Calculated properties

Crystal	Symmetry	Method	Electrical resistivity of a square nanowire 8 nm wide at room temperature (r2SCAN) [uOhm cm]
Nb3MoN4	P-6m2, #187	DFT-r2SCAN	30.0
Sr2CaGe2N2	P2_1/m, #11	DFT-r2SCAN	16.5
Li2Zr2N3	R-3m, #166	DFT-r2SCAN	125.7
LiCuAl4	P4/mmm, #123	DFT-r2SCAN	21.7